Task: estimate the DFT-r2SCAN result for AuZnAl in No. 216.
Answer: net magnetic moment 0.00 μB per formula unit

Q: What does WC give for L10 NiFe?
A: The magnetic moment per formula unit is 3.12 μB.

Task: estimate the DFT-r2SCAN result for Pt2Cu in Pnma.
Answer: total magnetic moment 0.00 μB/formula unit

Q: What does DFT-r2SCAN give for CdHgVO4 in No. 8 (remark: another spin order may be lower)?
A: The net magnetic moment is 1.00 μB/formula unit.

Q: What does DFT (LDA) give for Cs2NaFeCl6 double perovskite (remark: other calculations of this phase find no net moment)?
A: The net magnetic moment is 5.0 μB/formula unit.

Q: What does DFT (LDA) give for CrIr3 in No. 221?
A: The net moment is 1.05 μB/formula unit.

Q: What does r2SCAN+U+rVV10 give for FeWCl6 in No. 15?
A: The magnetic moment is 0.00 μB/formula unit.

Q: What does DFT-r2SCAN give for VRu2NbO8 in Pm (remark: another spin order may be lower)?
A: The magnetic moment per formula unit is 1.35 μB.